Calculated properties

Task: estimate the r²SCAN result for the Ba-Pd-In compound BaPd2In2 [I4/mmm, no. 139].
Answer: mean Bader basin volume (Ba) 26.9 Å³, mean Bader basin volume (Pd) 24.6 Å³ and mean Bader basin volume (In) 23.9 Å³

Task: estimate the r²SCAN result for Pd2Ag3Au4 [C2/m].
Answer: mean Bader charge (Pd) -0.02 e, mean Bader charge (Ag) 0.23 e and mean Bader charge (Au) -0.17 e

Task: estimate the HSE06 result for cesium lanthanum neptunium oxide (Cs2LaNp3O12) [R-3m, no. 166].
Answer: theoretical least direct gap 2.40 eV

Task: estimate the PET-OMAD-S (machine-learned potential) result for the Cu-Ag-Sn compound Cu2AgSn2 [P-3m1, no. 164].
Answer: lowest optical phonon at the zone centre (negative if imaginary) 62.09 cm⁻¹

Task: estimate the r2SCAN+rVV10 result for SnCaSeS [Pmm2, no. 25].
Answer: elastic constant (C44) 16.3 GPa, elastic constant (C55) 44.2 GPa and elastic constant (C66) 18.3 GPa

Task: estimate the r²SCAN result for the Sc-Hf-Rh compound Sc2HfRh [P4/mmm, no. 123].
Answer: electrons per atom (filled shells, Sc 3d) 1.8, band centre from the Fermi level (filled shells, Sc 3d) -1.87 eV, electrons per atom (filled shells, Hf 5d) 3.2, band centre from the Fermi level (filled shells, Hf 5d) -1.02 eV, electrons per atom (filled shells, Rh 4d) 8.4 and band centre from the Fermi level (filled shells, Rh 4d) -2.89 eV

Task: estimate the r²SCAN result for C2N2 [Pbca].
Answer: volume 18 Å³ per atom

Task: estimate the r2SCAN+rVV10 result for barium lutetium silver telluride (BaLuAgTe3) [Cmcm, no. 63].
Answer: field gradient Vzz (Lu) 4.70 ×10²¹ V/m², field gradient's asymmetry (Lu) 0.56, quadrupole coupling size (Lu) 397 MHz and highest NQR line (Lu) 82.2 MHz

Task: estimate the rev-vdW-DF2 result for W2SSe3 [P3m1].
Answer: shear modulus (Hill average) 39.47 GPa, Young's modulus (Hill average) 94.82 GPa, elastic constant C11 204.3 GPa, elastic constant C12 41.40 GPa and elastic constant C13 11.33 GPa

Task: estimate the r²SCAN result for Sr6MgAg5 [Immm].
Answer: reflectance (450 nm) 51 %, reflectance (550 nm) 42 %, reflectance (633 nm) 39 % and reflectance (650 nm) 40 %

Q: What does r²SCAN give for scandium cobalt indium germanide (Sc3CoIn3Ge2) [P-62m, no. 189]?
A: The formation energy is -0.5 eV per atom.

Task: estimate the r2SCAN and r2SCAN+rVV10 result for antifluorite rubidium telluride [Fm-3m, no. 225].
Answer: highest polar longitudinal frequency 113 cm-1

In the lab, Cr2S3 (phase not stated) shows a formation enthalpy of -432.3 kJ/mol (298.15 K).
Q: What does r²SCAN give for Cr2S3 [P-1]?
A: The formation energy is -1.0 eV per atom.

Task: estimate the r²SCAN result for a (0001) slab of barium hafnium ruthenium oxide (Ba4HfRu3O12) [R-3m, no. 166] (outermost layer Ru, subsurface Ba, from the bulk band edges).
Answer: surface ionization energy 4.2 eV

Task: estimate the r2SCAN+U result for WMnSrBaO6 [F-43m, no. 216] (remark: has imaginary modes).
Answer: most imaginary phonon frequency -114 cm-1 and highest phonon frequency 837 cm-1

Task: estimate the r²SCAN result for a (011) slab of Y-Mg-Au-In compound Y3Mg2Au3In [Amm2, no. 38] (outermost layer YMg, subsurface Au and, on the other side, outermost layer In, subsurface Au).
Answer: mean surface energy 1.24 J/m² and mean tensile surface stress averaged over directions 0.7 N/m